DFT results

[LDA] Pb2Sn2SSe3 (P4mm): unit cell volume = 206.7 Å³, number of atoms in the cell = 8
[revPBE] cubic Ti (Im-3m): unit cell volume = 35.30 Å³, number of atoms in the cell = 2, volume per atom = 17.65 Å³